Simulation summary

- LaRu2P2 (space group I4/mmm): BEEF-vdW DOS within ~0.2 eV of E_F 0.564 states/eV per atom
- Au2In2Sb (space group P-3m1), +2% biaxial strain in the (0001) plane, other dimensions held: PBEsol+D3 (remark: doubtful) DOS within ~0.2 eV of E_F 0.407 states/eV per atom
- InB4P3As2 (space group R3m): vdW-DF2 DOS within ~0.2 eV of E_F 0.200 states/eV per atom
- CrPdAs (space group Pnma), (010) surface plane, 3.8 Å film: r²SCAN+SOC DOS within ~0.2 eV of E_F 0.553 states/eV per atom, largest local magnetic moment (spin contribution) 3.780 Bohr magnetons, largest absolute orbital contribution to an atom's magnetic moment 0.013 Bohr magnetons
- Ir2NiSn (space group P4/mmm): AM05 DOS within ~0.2 eV of E_F 0.864 states/eV per atom, average Fermi velocity 3.184 10⁵ m/s
- Sc3N2 (space group P-3m1): r²SCAN DOS within ~0.2 eV of E_F 0.321 states/eV per atom, orientationally averaged unscreened plasma frequency 3.274 eV, in-plane Drude plasma frequency 3.860 eV, Drude plasma energy ħω_p along the c axis 1.534 eV, ρ × λ (directional average) 19.61 10⁻¹⁶ Ω m², bulk resistivity × MFP, basal plane 14.12 10⁻¹⁶ Ω m²
- Sr2Ru4Si3Ge (space group Amm2): LDA DOS within ~0.2 eV of E_F 0.394 states/eV per atom
- Hf3Cu2 (space group I4/mmm), at 4 GPa: HSE DOS within ~0.2 eV of E_F 0.527 states/eV per atom